First-principles data

Formula & Symmetry & Theory & Result \\
\hline
ZrIrAs & Imm2 & DFT-r2SCAN & volume of the conventional unit cell 208.4 Å³; number of formula units Z 4 \\
Hf2MnSe3S3 & Cm, monoclinic & rVV10 & volume of the unit cell 413.5 Å³; number of formula units Z 2 \\
CaZrN2 & R-3m, rhombohedral & DFT-r2SCAN & volume of the unit cell (hexagonal axes) 160.0 Å³; number of formula units Z 3 \\
TiNbAl2 & I-4m2, tetragonal & DFT-r2SCAN & unit cell volume (8 atoms) 131.7 Å³; volume per atom 16.46 Å³ \\